With r2SCAN, we obtain for NaSr2IrO6 (space group P2_1/c) an effective hole mass parallel to b of 6.2 m₀, an effective mass of holes at 6° to the bc-plane normal of 8.4 m₀ and a valence-band hole effective mass at an angle of 6° to c of 11 m₀.
Calculations on cerium(III) oxide (space group P-3m1) with r2SCAN+U yield a hole effective mass along the c axis of 17 m₀.
Calculations on Li3CrH7 (space group Cm) with r2SCAN yield a hole effective mass along a direction 3° from [10−1] of 25 m₀ and an effective hole mass parallel to b of 34 m₀.
With r2SCAN, we obtain for PrDyO2(OH)2 (space group Pm) an a-axis hole mass m_h,a of 1.4 m₀, an effective hole mass parallel to b of 1.7 m₀ and a m_h* (⊥ ab plane) of 6.4 m₀.
Calculations on TlAgPuCl6 (space group P-31c) with r2SCAN+rVV10 yield a hole effective mass in the ab plane of 2.6 m₀ and a hole effective mass along the c axis of 2.9 m₀.
Calculations on Pb3MgTa2O9 (space group P-3m1) with r2SCAN yield a hole effective mass in the ab plane of 0.55 m₀ and a hole effective mass along the c axis of 0.58 m₀.
With r2SCAN+U, we obtain for Ca2ScWO6 (space group C2/m) an effective hole mass parallel to b of 4.2 m₀ and a hole effective mass along the c axis of 4.2 m₀.
Calculations on NaMo2O2(PO4)(P2O7) (space group P2_1/c) with r2SCAN+U yield a hole effective mass m_h* at 5° from [100] of 1.4 m₀ and a m* of holes at 5° from the normal to (001) of 8.5 m₀.
Calculations on CsCl3 (space group Pnma) with r2SCAN+rVV10 yield a hole effective mass along the c axis of 2.1 m₀, an a-axis hole mass m_h,a of 2.2 m₀ and an effective hole mass parallel to b of 25 m₀.
With r2SCAN, we obtain for Ca3Ge(SO4)2(OH)6·3H2O (space group P6_3/mmc) a hole effective mass in the ab plane of 3.1 m₀.
With r2SCAN, we obtain for CsAlCr2O8 (space group C2/m) an effective hole mass parallel to b of 1.3 m₀ and a hole effective mass m_h* at 4° from [100] of 6.0 m₀.
With r2SCAN, we obtain for SrGaS3 (space group P-1) a hole effective mass m_h* at 2° from [100] of 0.86 m₀, a m_h* (9° from b) of 4.0 m₀ and a m* of holes at 8° from the normal to (001) of 8.2 m₀.
Calculations on Cd(CH4N2S)2(SCN)2·2H2O (space group P-1) with r2SCAN+rVV10 yield a hole effective mass along a direction 16° from [10−1] of 3.7 m₀, a hole effective mass along a direction 16° from [1−10] of 7.5 m₀ and a hole effective mass along a direction 15° from [110] of 24 m₀.
With r2SCAN+rVV10, we obtain for Rb2CePmS4 (space group P2/m) an effective hole mass parallel to b of 20 m₀.
With r2SCAN+rVV10, we obtain for C6H11ClNO2Rh (space group P-1) a hole effective mass m_h* at 7° from [100] of 16 m₀.
With r2SCAN, we obtain for barium dodecahydro-closo-dodecaborate (space group P31c) a hole effective mass in the ab plane of 10 m₀ and a hole effective mass along the c axis of 9.4 m₀.
Calculations on LaYMo2O8 (space group I-4) with r2SCAN+U yield a hole effective mass in the ab plane of 6.2 m₀ and a hole effective mass along the c axis of 3.2 m₀.
With r2SCAN, we obtain for CsRbTcF6 (space group P-31c) a hole effective mass along the c axis of 44 m₀.
With r2SCAN+rVV10, we obtain for Rb3La2YSe6 (space group C2/m) an a-axis hole mass m_h,a of 0.74 m₀, an effective hole mass parallel to b of 0.76 m₀ and a m_h* (⊥ ab plane) of 3.6 m₀.
Calculations on C7H8ClNO (space group P2_1/c) with r2SCAN+rVV10 yield an effective hole mass parallel to b of 6.3 m₀, a valence-band hole effective mass at an angle of 5° to c of 8.9 m₀ and an effective mass of holes at 5° to the bc-plane normal of 16 m₀.
With r2SCAN+rVV10, we obtain for ordered Ba3As0.5P1.5 (space group R3) a hole effective mass in the ab plane of 2.1 m₀ and a hole effective mass along the c axis of 2.2 m₀.
With r2SCAN+U, we obtain for CrTiO4 (space group P2/c) a hole effective mass along a direction 9° from [10−1] of 1.2 m₀, a hole effective mass along a direction 3° from [101] of 1.9 m₀ and an effective hole mass parallel to b of 4.5 m₀.
Calculations on ordered K0.5Na0.5TlO (space group Cm) with r2SCAN yield a m* of holes at 27° from the normal to (001) of 1.1 m₀, an effective hole mass parallel to b of 1.9 m₀ and a hole effective mass along a direction 5° from [10−1] of 2.4 m₀.
With r2SCAN, we obtain for Na2TcF6 (space group P-3m1) a hole effective mass in the ab plane of 6.4 m₀.
Calculations on Tl2NiAs2O6 (space group P-1) with r2SCAN+U+rVV10 yield a hole effective mass along a direction 22° from [1−10] of 1.3 m₀, a hole effective mass along a direction 23° from [10−1] of 3.7 m₀ and a hole effective mass along a direction 17° from [101] of 6.7 m₀.
With r2SCAN+rVV10, we obtain for C5H5NO3S (space group P2_1/c) an a-axis hole mass m_h,a of 4.3 m₀.
Calculations on yttrium oxyorthogermanate (space group C2/c) with r2SCAN yield a hole effective mass along the c axis of 1.5 m₀ and an effective hole mass parallel to b of 14 m₀.
Calculations on CsK2Yb(PO4)2 (space group P-3m1) with r2SCAN yield a hole effective mass in the ab plane of 8.7 m₀ and a hole effective mass along the c axis of 13 m₀.
Calculations on C11H16Cl2N2OPdS (space group P-1) with r2SCAN+rVV10 yield a hole effective mass along a direction 7° from [011] of 9.4 m₀, a hole effective mass along a direction 12° from [01−1] of 22 m₀ and an effective mass of holes at 12° to the bc-plane normal of 41 m₀.
With r2SCAN+rVV10, we obtain for TlLaBr (space group P-3m1) a hole effective mass in the ab plane of 0.62 m₀ and a hole effective mass along the c axis of 1.3 m₀.
With r2SCAN, we obtain for La2CuAlSe5 (space group Cmc21) an effective hole mass parallel to b of 0.30 m₀, an a-axis hole mass m_h,a of 1.4 m₀ and a hole effective mass along the c axis of 1.6 m₀.
Calculations on LiBaMnS3 (space group P2_1/m) with r2SCAN yield an effective hole mass parallel to b of 1.5 m₀, a valence-band hole effective mass at an angle of 4° to c of 1.9 m₀ and an effective mass of holes at 4° to the bc-plane normal of 7.2 m₀.